crystal & space group & theory & magnetic moment [μB per formula unit] \\
\hline
La2AgN & Cmcm & r2SCANh & 0.00 \\
Na2RaCdAs2 & Pmc21 & r2SCAN+rVV10 & 0.00 \\